formula & symmetry & system & method & remark & result \\
\hline
SnIrPu & P-62m & - & DFT-r2SCAN & - & mean Bader charge (Pu) 1.36 e; mean Bader charge (Ir) -1.55 e; mean Bader charge (Sn) 0.19 e \\
Sr2OTe & P4/nmm & - & r²SCAN+rVV10 & - & bulk over shear modulus 2.33; longitudinal sound speed 3.97 km/s; transverse sound speed 2.07 km/s; mean sound speed 2.32 km/s; Debye temperature 231 K; minimum lattice thermal conductivity 0.50 W/(m K) \\
W2Ru4IrPt & P1 & - & PET-MAD-S 1.6 (machine-learned potential) & - & formation energy -0.27 eV per atom \\
SnFe2Sc6 & Immm & - & DFT-r2SCAN & - & electrons per atom (filled shells, Sn 5p) 3.5; band centre from the Fermi level (filled shells, Sn 5p) -2.57 eV \\
SnZnTeO6 & P321 & free holes & r²SCAN+SOC & The holes are so heavy that they may hop rather than move in bands, which the calculation assumes & Seebeck coefficient at 300 K (doping 1e+18 per cm³) 757 μV/K; Seebeck coefficient at 300 K (doping 1e+19 per cm³) 559 μV/K; Seebeck coefficient at 300 K (doping 1e+20 per cm³) 363 μV/K; Seebeck coefficient at 300 K (doping 1e+21 per cm³) 180 μV/K \\
GaLi5Mn2 & Pbam & - & DFT-PBEsol & without LO-TO splitting & highest zone-center phonon 419 cm⁻¹ \\
AlPtHf & P-62c & neutral vacancy on the Al sublattice (V_Al), pure-element reservoirs, 36-atom supercell & MACE-MPA-0 (machine-learned potential) & - & formation energy 2.26 eV \\
Ga4Ti2Ho & I4/mmm & (101) facet, top layer 2 Ga, then Ti & DFT-r2SCAN & - & work function 4.48 eV \\
GaPd2Sr5 & I4/mcm & - & DFT-r2SCAN & - & plasma frequency 1.88 eV; rms Fermi velocity 3.79 ×10⁵ m/s; resistivity times mean free path 55.2 ×10⁻¹⁶ Ω m²; lowest plasma frequency 1.87 eV; highest plasma frequency 1.91 eV; resistivity times mean free path along best axis 53.5 ×10⁻¹⁶ Ω m² \\
Al5Cu3Y2 & Ibam & - & DFT-r2SCAN & - & unscreened plasma energy of free electrons 4.31 eV; least unscreened plasma energy over polarisations 4.08 eV; lowest plasmon 14.27 eV; sunlight absorbed by an opaque piece 40 %; daylight through a 10 nm film 29 %; width of hyperbolic range 0.00 eV \\
Bi3Co2La7 & Cmmm & - & r²SCAN+rVV10 & - & net spin moment (with spin-orbit coupling) 0.84 μB per formula unit \\
GaHf2C & R-3m & uniaxial strain ε = -1.5% along [11-20] & DFT-r2SCAN & - & lowest optical phonon at the zone centre (negative if imaginary) 117.7 cm⁻¹ \\
Na4FeRhO6 & C2 & - & r²SCAN+U & - & nearest neighbours (Rh–O) 1.98 Å; nearest neighbours (Fe–O) 2.04 Å; nearest neighbours (Na–O) 2.23 Å \\
LiZnRhF6 & P42nm & - & DFT-r2SCAN & - & electrons per atom (filled shells, Zn 3d) 9.9; band centre from the valence band top (filled shells, Zn 3d) -4.41 eV; electrons per atom (filled shells, Rh 4d) 7.0; band centre from the valence band top (filled shells, Rh 4d) -1.72 eV; electrons per atom (filled shells, F 2p) 5.7; band centre from the valence band top (filled shells, F 2p) -4.41 eV \\
Pr(0001) contact on Si2N2O(010) & - & - & r²SCAN+rVV10 with HSE06 band edges & this method failed a lab check: a barrier's change between two metals on one substrate; 4f levels left out & electron barrier 3.00 eV; hole barrier 3.65 eV \\
ordered Hf0.75Ti0.25N & I4/mmm & - & vdW-DF-cx & - & density of states within about 0.2 eV of the Fermi level 0.355 states/eV per atom \\